First-principles data

When ClI2In2Na in C2/c is calculated with PBEsol, the volume of the conventional unit cell is 766.9 Å³ and the number of formula units Z is 4.

We ran EAM (force field) on Ag5Cu3 in P4/mmm and found that its volume of the conventional unit cell (Z = 1) is 123.3 Å³.

When GaNdZn in P63mc is calculated with r²SCAN, the volume of the conventional unit cell is 130.6 Å³ and the number of atoms in the cell is 6.

When CaNd2Te4 in I-42d is calculated with r2SCAN+rVV10, the volume of the conventional unit cell is 865.8 Å³ and the number of formula units Z is 4.

We ran r2SCAN+rVV10 on BiGaO2Sr6 in P4/mmm and found that its volume of the conventional unit cell is 266.2 Å³, its number of formula units Z is 1 and its volume per atom is 26.62 Å³.

When Pb4S2Se3Sn in R-3m is calculated with HSE06, the volume of the conventional unit cell (hexagonal axes, 30 atoms) is 834.5 Å³.

We ran r²SCAN on Zn6S5O in Pm and found that its volume of the conventional unit cell (12 atoms) is 217.5 Å³.

When KMnO2 in Pmn21 is calculated with PBEsol, the volume of the conventional unit cell is 104.1 Å³ and the number of atoms in the cell is 8.

We ran PET-OMat-S (machine-learned potential) on Au4V in C2/m and found that its volume of the conventional unit cell is 171.3 Å³, its number of atoms in the cell is 10 and its volume per atom is 17.13 Å³.

We ran r²SCAN on MgSnSe2 in R-3m and found that its volume of the conventional unit cell (hexagonal axes) is 289.8 Å³ and its number of atoms in the cell is 12.

When Br4CsInRb2 in P2/m is calculated with LDA, the volume of the conventional unit cell is 295.2 Å³ and the number of atoms in the cell is 8.

When Br8CdIn3Na3 in R-3m is calculated with r2SCAN+rVV10, the volume of the conventional unit cell (hexagonal axes, 45 atoms) is 1417 Å³ and the volume per atom is 31.49 Å³.

When Ge2O6Ti in C2 is calculated with PBE, the volume of the conventional unit cell (Z = 2) is 289.8 Å³.

We ran optB86b-vdW on Au3Cs3Hg in P-62m and found that its volume of the conventional unit cell is 294.3 Å³, its number of atoms in the cell is 7 and its volume per atom is 42.05 Å³.

When O9Sr3Ti2Zr in P-3m1 is calculated with rigid-ion Morse (force field), the volume of the conventional unit cell is 191.9 Å³ and the number of formula units Z is 1.

When Fe4SnTa2Zn in P4/mmm is calculated with r2SCAN+rVV10, the volume of the conventional unit cell (Z = 1) is 111.9 Å³.